Q: What does DFT (LDA) give for CuPdAu7 (P-31m) (remark: doubtful: it includes the strain energy of another functional's geometry)?
A: The energy relative to the P312 ordering is 9.494 meV atom⁻¹.

Q: What does DFT (LDA) give for IO$_{6}$PtRb (P$\bar{3}$1c) (remark: doubtful: it includes the strain energy of another functional's geometry)?
A: The energy relative to the P312 ordering is -0.030 meV atom⁻¹.